Simulation summary

## benitoite-type BaSnSi3O9, (11-20) surface plane, terminated by a half layer of Si2O4, with O beneath
r²SCAN results
E − E_VBM of occupied surface states: 1.85 eV
onset of empty surface states below the bulk CB edge: 1.86 eV
direction-averaged surface stress (tensile positive): 1.2 N/m

## KPrSiS4 (P21), (10-4) surface, ending in K (out of K2Pr2Si2) over S, half a plane of K2Pr2Si2, 2 S, S, S, S, 2 S, KPr2Si2 (out of K2Pr2Si2) and 2 S
r²SCAN+rVV10 results
remark: 4f levels left out
E − E_VBM of occupied surface states: 0.12 eV
onset of empty surface states below the bulk CB edge: 0.19 eV
direction-averaged surface stress (tensile positive): 0.0 N/m